Compound, Symmetry, Method, Remark, Total spin moment [μB per formula unit]
WMnF6, No. 148, rev-vdW-DF2, -, 3.00
FeMnAs, No. 189, r2SCAN, -, 0.00
Mn6RuPtN2, P4/mmm, PBE, doubtful; another spin order may be lower, 11.11
RhGd, No. 221, PBE+D3, -, 7.0
TiYO3, No. 161, MS1, -, 1.0
C10H20MnO12, No. 2, r2SCAN+U+rVV10, -, 5.00
Ti2AlAgO6, No. 62, r2SCAN, -, 0.00
RbTaAs2O8, No. 164, HSE06, -, 0.00
SbBr3 (antimony(III) bromide), No. 148, HSE06+D3, -, 0.00
KH2NiPO5, No. 31, LDA, other calculations of this phase find no net moment, 2.0
CoNiSe4, No. 10, r2SCAN, -, 1.00
AuPtSc, No. 107, r2SCAN, -, 0.00